Formula, Symmetry, Case, experimental value, Functional, Remark, Result
N, P6₃/mmc, "+4.5% uniaxial deformation along [112̄0], cell otherwise fixed", -, BEEF-vdW, -, lowest ω_opt(Γ) (< 0 if imaginary) -48.86 1/cm
C₅HBrClN₃S, P2₁/c, -, -, r2SCAN+rVV10, -, effective mass of electrons along the crystallographic a axis 3.7 m₀; electron effective mass along [010] 13 m₀; conduction-band effective mass along c 14 m₀
Mn6Sb2S9, P-31m, -, -, r2SCAN+rVV10, -, ρ 4.35 g/cm³; energy relative to competing phases 59 meV per atom; cohesive energy (E_coh) 3.99 eV atom⁻¹
zinc-blende BP, F-43m, +3% shear strain between [110] and [001], -, GFN1-xTB (tight binding), -, lowest ω_opt(Γ) (< 0 if imaginary) 768.1 1/cm
MnAu₄Zn₅, P4/mmm, -, -, DFT-r2SCAN, -, magnitude of the Mn spin magnetic moment with spin-orbit coupling 3.96 μB
LiYMgWN4, I-4, -, -, DFT-r2SCAN, -, mean atomic volume 12.6 Å³/atom
Sn(100)/SiO₂(0001) (quartz structure) interface, -, -, "Sn on SiO2: work of adhesion = 0.253 J/m² (505 K, liquid metal, in ultrahigh vacuum, sessile drop)", r2SCAN+rVV10, this method failed a lab check: a work of adhesion's change between two substrates, work of separation 0.260 J/m²; W_ad (capped at 2γ_metal) 0.262 J/m²; Young contact angle θ_Y 124 degrees
Pm₂GaSbO₇, Imma, -, -, DFT-r2SCAN, 4f levels left out, distance to the convex hull 8 meV per atom; ρ 7.06 g/cm³; DFT+SOC formation energy -2.742 eV atom⁻¹
ordered AuIn₀.₅Ga₀.₅, P2₁/m, -, -, DFT-r2SCAN, -, width of the hyperbolic region 0.00 eV; mean imaginary part of the interband dielectric function from 800 to 2500 nm 62
C₆H₅ClN₆, Pc, -, -, r2SCAN+rVV10, -, effective mass of electrons along the crystallographic a axis 1.4 m₀; conduction-band effective mass along c 20 m₀; electron effective mass along [010] 49 m₀
Y3In3HfTe8, R-3m, -, -, r2SCAN+rVV10, -, elastic stiffness constant C11 60.4 GPa; elastic stiffness constant C12 12.8 GPa; elastic stiffness constant C13 14.9 GPa; elastic stiffness constant C33 45.4 GPa; elastic stiffness constant C44 26.4 GPa; elastic stiffness constant C14 -10.2 GPa
Cu₂InGaS₄, I4̄, "light: lamp, lifetime: 1, gap: HSE06, bands: semilocal", -, "HSE06, with r2SCAN's spin-orbit correction", -, calculated cell absorber E_g 1.70 eV
SrGaAsO, P63mc, electrons, -, r2SCAN+SOC, -, absolute Seebeck coefficient S(T = 600 K) at doping level N = 1e+18 cm⁻³ -451 μV/K; absolute Seebeck coefficient S(T = 600 K) at doping level N = 1e+19 cm⁻³ -262 μV/K; absolute Seebeck coefficient S(T = 600 K) at doping level N = 1e+20 cm⁻³ -103 μV/K
Ba2SnTe4, P21/c, -, -, r2SCAN+rVV10, -, DOS effective mass m_d* of the conduction band 0.76 m₀; effective DOS N_c (T = 300 K) 1.7e+19 cm⁻³; energy separation to the next conduction band 0.07 eV; m_h* 0.54 m₀; DOS effective mass m*_DOS (holes) 0.77 m₀; effective DOS N_v (T = 300 K) 1.7e+19 cm⁻³
In₃SnI₅, P2₁/c, -, -, r2SCAN+rVV10, -, distance to the convex hull 8 meV per atom; cohesive energy (E_coh) 2.59 eV atom⁻¹; ρ 5.42 g/cm³; DFT+SOC formation energy -0.497 eV atom⁻¹
K2NiF4-type Ca₂GeO₄, I4/mmm, Ca vacancy (V(Ca)), -, DFT-HSE06, -, transition level ε(2+/+) measured from the VBM 0.28 eV; transition level ε(2+/+) measured down from the CBM 4.81 eV
Sr₂MgAg₄Sn₃, P4̄m2, -, -, DFT-r2SCAN, -, 4d-projected electron count per Ag site in the occupied bands 9.8; occupied Ag 4d band center relative to the Fermi level -5.16 eV; 5s-projected electron count per Sn site in the occupied bands 1.7; occupied Sn 5s band center relative to the Fermi level -7.41 eV; 5p-projected electron count per Sn site in the occupied bands 3.6; occupied Sn 5p band center relative to the Fermi level -2.24 eV
La2Al4O9, Pbam, -, -, DFT-r2SCAN, -, r2SCAN electronic dielectric constant 3.54
CaMg₅Au₆, P2/m, -, -, DFT-r2SCAN, -, elastic stiffness constant C46 0.6 GPa
RbAg₄Br₇, Immm, -, -, r2SCAN+rVV10, -, heat of formation -0.66 eV atom⁻¹
(011̄2)-oriented Ra₃Lu₄O₉ surface, R3̄, -, -, r2SCAN+rVV10, -, surface χ (semilocal DFT) 0.53 eV; surface ionization energy (IE) calculated with a semilocal XC functional 4.07 eV
La₄Ag₂Au₅, P2/m, -, -, DFT-r2SCAN, -, R at λ = 450 nm 44 %; R at λ = 550 nm 55 %; R at λ = 633 nm 61 %; R at λ = 650 nm 62 %
Cs₂RbScF₆, I4/m, -, -, DFT-r2SCAN, -, valence-band hole effective mass within the ab plane 26 m₀; c-axis hole effective mass 38 m₀
MgRhF₆, R3̄, -, -, r2SCAN shifted to the HSE06 gap, -, calculated E_onset − E_g 0.13 eV; direct absorption edge (α = 10 μm⁻¹) 2.32 eV; direct optical absorption coefficient α at λ = 589 nm 0.00 per μm; maximum theoretical PV efficiency for a 0.5-micrometer-thick absorber (direct absorption only) 7.1 %